Simulation summary

PET-OMat-S (machine-learned potential) gives In4NSb3 in Pmm2 a lowest optical phonon frequency at Γ (imaginary shown as negative) of 32.75 1/cm.
PBEsol predicts that Ta4Au in I4/m (+2% biaxial strain in the (110) plane) has a lowest optical phonon frequency at Γ (imaginary shown as negative) of 96.93 1/cm.
LDA+SOC predicts that hexagonal KIF₂ in P6₃/mmc, hexagonal (+1.5% (101̄0) biaxial strain) has a lowest optical phonon frequency at Γ (imaginary shown as negative) of -39.26 1/cm.
PBEsol predicts that tetragonal TbNaO₂ in I4₁/amd, tetragonal has a lowest optical phonon frequency at Γ (imaginary shown as negative) of 78.33 1/cm.
SOGGA gives Sc5C3N in P63mc (remark: doubtful: differences from other cells or methods may come from unequal k-meshes, smearings or other settings) a lowest optical phonon frequency at Γ (imaginary shown as negative) of 34.23 1/cm.
r2SCAN predicts that MnP-type palladium monosilicide in Pnma, orthorhombic (-1.2% (100) biaxial strain) has a lowest optical phonon frequency at Γ (imaginary shown as negative) of 89.86 1/cm.
BEEF-vdW gives monoclinic Ag₂PtNiO₄ in P2/m, monoclinic a lowest optical phonon frequency at Γ (imaginary shown as negative) of 20.53 1/cm.
PBEsol predicts that cubic Cr₄TaTi in F4̄3m, cubic (-1% (110) biaxial strain) has a lowest optical phonon frequency at Γ (imaginary shown as negative) of 176.6 1/cm.